| compound | space group | system | theory | free-carrier plasma energy [eV] |
|---|---|---|---|---|
| orthorhombic TaRhP | Pnma | - | r2SCAN, from the optical spectrum | 3.20 |
| CsNdCuTe3 | Cmcm | wavelength: 1550, thickness: 10 | r2SCAN, from the optical spectrum | 1.80 |
| orthorhombic Y$_2$Co$_2$In | Cmmm | - | r2SCAN, from the optical spectrum | 3.06 |
| Mn3Fe | Pmmm | - | r2SCAN, from the optical spectrum | 4.26 |